First-principles data

Within r²SCAN, Y3Mg3Zn2Ga [P-62m] is found to have an energy above hull of 42 meV/atom, a cohesive energy of 2.96 eV/atom, a states at Fermi level of 0.63 per eV per atom, an unenhanced Sommerfeld coefficient of 13.41 mJ/(mol K²) and a density of 4.39 g/cm³.

Within r²SCAN, Au14SnAs [Amm2] is found to have an energy above hull of 84 meV/atom, a cohesive energy of 3.32 eV/atom, a states at Fermi level of 0.27 per eV per atom, an unenhanced Sommerfeld coefficient of 10.2 mJ/(mol K²), a density of 17.03 g/cm³ and a formation energy with spin-orbit coupling of 0.068 eV/atom.